With r2SCAN meta-GGA, we obtain for 193Ir Mössbauer spectroscopy of Sc3IrGa5 intermetallic (P-62m) an Ir isomer shift relative to Ir metal of 0.49 mm/s.

With r2SCAN meta-GGA, we obtain for the 193Ir Mössbauer spectrum of Zr2NiIr (Pmn21) an Ir isomer shift relative to Ir metal of 2.57 mm/s.